First-principles data

r2SCAN+DMFT at 600 K with a fixed double counting run on B2 Co5 Fe1 Zr2 [P4/mbm], double counting: fixed, kelvin: 600 finished: spectral weight on magnetic ions normalised to the total at the poorer edge of the DMFT energy gap, assigned 0 if there is no gap or a broad band sets it = 0.00 %